compound	symmetry	functional	real part ε1 of the complex permittivity for 633 nm light	imaginary dielectric function ε2(633 nm)
strontium palladium zinc phosphide (Sr2PdZn2P3)	P63/mmc	r2SCAN	10	5.4
Sr2RhIr3Sn4 intermetallic	P-4m2	r2SCAN	-6.0	14
La3As2Se	Immm	r2SCAN+rVV10	9.5	3.9
copper telluride (CuTe)	C2/m	r2SCAN	-3.1	4.7
ScVSn intermetallic	P4/nmm	r2SCAN	0.57	20
Rh3Zn5 intermetallic	I4/mmm	r2SCAN	-6.0	18
yttrium scandium sulfide (YScS2)	R3m	r2SCAN	-6.9	6.8
barium silver zirconium oxide (Ba4AgZr3O12)	Im-3m	r2SCAN	1.6	2.5
Mg2PdIn intermetallic	P4/mmm	r2SCAN	-24	15
calcium platinum arsenide (CaPt5As)	P4/mmm	r2SCAN	3.9	30
Ag6Au5In	Immm	r2SCAN	-16	5.3
niobium phosphide (Nb2P5)	Pnma	r2SCAN	16	15
Ti6Mo5Ni intermetallic	Cmmm	r2SCAN	-6.1	18
Ba4Bi3 intermetallic	I-43d	r2SCAN+rVV10	13	8.7
Zr2Pd9Au intermetallic	P4/mmm	r2SCAN	18	39
Y3P2Te	P63/mmc	r2SCAN+rVV10	5.6	5.0
SrPt4Sn intermetallic	F-43m	r2SCAN	4.0	28
Nb4Rh5Zn intermetallic	P4/mmm	r2SCAN	-1.5	34
Ca3YZr2As6	C2/m	r2SCAN	4.0	13
CrPd3H	Pm-3m	r2SCAN	-3.8	11
Sr2Au5Ga3	P-4m2	r2SCAN	-12	17
lanthanum nickel telluride (La2Ni2Te)	P-6m2	r2SCAN+rVV10	6.1	13
La2Ir2Cu intermetallic	C2/c	r2SCAN	4.4	22
Mg5AgIn6 intermetallic	Immm	r2SCAN	-23	26
IrPtZn2 intermetallic	P4/mmm	r2SCAN	-1.8	20
YSc2Al9 intermetallic	P4/mmm	r2SCAN	9.7	35
V3Mo3Ru intermetallic	P21/m	r2SCAN	-2.2	34
strontium iridium tin antimonide (Sr2Ir4Sn3Sb)	P-4m2	r2SCAN	-7.1	13
Ca2Pd2In intermetallic	Cmmm	r2SCAN	-5.1	13
CaSc2Zn3 intermetallic	P4/mmm	r2SCAN	-0.92	12
Sc3RuGa2 intermetallic	P4/mmm	r2SCAN	5.0	29
In2Ga7	P-31m	r2SCAN	-24	38